Within HSE06 + spin-orbit coupling, hole-type charge carriers in orthorhombic VNbO₅ (Pnma) is found to have a peak relaxation-time-normalized power factor at 300 K of 11 ×10¹⁰ W/(m K² s), a peak relaxation-time-normalized power factor at 600 K of 20 ×10¹⁰ W/(m K² s) and a peak relaxation-time-normalized power factor at 900 K of 25 ×10¹⁰ W/(m K² s).

Within r2SCAN+rVV10, BaZnGa (Imm2) is found to have a bulk modulus K of 32 GPa.

Within DD-RSH-CAM, a tantalum-on-aluminum antisite (Ta_Al) in alumotantite (aluminum orthotantalate) (remark: further charges may be stable) is found to have an ε(2+/0) − Ev of 4.93 eV, an Ec − ε(2+/0) of 1.24 eV, an ε(0/2-) − Ev of 5.37 eV and an Ec − ε(0/2-) of 0.80 eV.

rhombohedral BiSn₄ (R3̄m) was studied in r2SCAN+rVV10, where its perceptual lightness L* equals 93, its colour parameter a* equals -1, its b* coordinate in CIELAB colour space equals -1 and its metric chroma C*ab equals 1.